DFT results

- KH<sub>4</sub>F<sub>5</sub> (space group I4<sub>1</sub>/a, #88), electron transport: r2SCAN + spin-orbit coupling highest power factor over relaxation time (300 K) 3.4 ×10¹⁰ W/(m K² s), highest power factor over relaxation time (600 K) 9.4 ×10¹⁰ W/(m K² s), highest power factor over relaxation time (900 K) 17 ×10¹⁰ W/(m K² s)
- BrF (space group P212121): r2SCAN+rVV10 shear modulus 5 GPa, Young's modulus 13 GPa
- Ge<sub>6</sub>S<sub>2</sub>Se<sub>3</sub>Te (space group P2/m, #10): r2SCAN+rVV10 energy of formation -0.1 eV/atom
- Ba4Bi2S (space group C2/m): r2SCAN+rVV10 energy of formation -1.4 eV/atom
- Cu<sub>2</sub>Ag<sub>2</sub>Sn (space group R-3m, #166), start: r²SCAN: G₀W₀@r2SCAN lifetime of electrons at 2 eV by G0W0 22.8 fs, inelastic mean free path of electrons at 2 eV by G0W0 20.9 nm, lifetime of holes at 2 eV by G0W0 23.9 fs, inelastic mean free path of holes at 2 eV by G0W0 10.3 nm, inelastic mean free path of electrons at 5 eV by G0W0 4.2 nm
- TaMo7 (space group Immm): DFT-r2SCAN elastic constant (C44) 158 GPa, elastic constant (C55) 97.8 GPa, elastic constant (C66) 102 GPa
- SnSiCo<sub>6</sub>Ge<sub>4</sub> (space group P6/mmm, #191): mBEEF (remark: doubtful) density of states within about 0.4 eV of the Fermi level 0.363 states/eV per atom
- ScRuRhSb (space group F-43m, #216): DFT-r2SCAN states at the Fermi level 0.39 per eV per atom
- ordered CuGaTe<sub>1.5</sub>S<sub>0.5</sub>(11-1) slab (space group C2, #5), GaTe-terminated, with Te beneath and, on the other side, CuGaTeS-terminated, with Cu beneath: r2SCAN+rVV10 mean surface energy 0.51 J/m², mean tensile surface stress averaged over directions 0.5 N/m
- MgGa<sub>2</sub>Se<sub>2</sub>Te<sub>2</sub> (space group P1, #1): PET-OMat-S (machine-learned potential) lowest optical phonon at the zone centre (negative if imaginary) 63.09 cm⁻¹
- Ca3Ir2Zn (space group R-3c): DFT-r2SCAN absorption of a small sphere in water (400 to 700 nm) 18 μm²/μm³, absorption of a small sphere in water (700 to 1350 nm) 5.7 μm²/μm³
- ordered Sc<sub>1.5</sub>In<sub>0.5</sub>TiZnN (space group Fmmm, #69): PET-OMat-S (machine-learned potential) shear modulus (Hill average) 62.64 GPa, Young's modulus (Hill average) 156.6 GPa, highest zone-centre vibration of the computed cell 526.9 cm⁻¹, Poisson's ratio (Hill average) 0.250, longitudinal speed of sound in a polycrystal 6.067 km/s, transverse speed of sound in a polycrystal 3.502 km/s